Sr2LaNp3N8 (Cm); r²SCAN; total spin moment (SOC included): 1.75 μB per formula unit
Co₅Y₁₂Te (Immm); r²SCAN; total spin moment (SOC included): 1.63 μB per formula unit
Mn3Pd5Sn2 (R-3m); r²SCAN; total spin moment (SOC included): 8.54 μB per formula unit
SnRu₅Mg₂Si₂ (P4/mbm); r²SCAN; total spin moment (SOC included): 1.34 μB per formula unit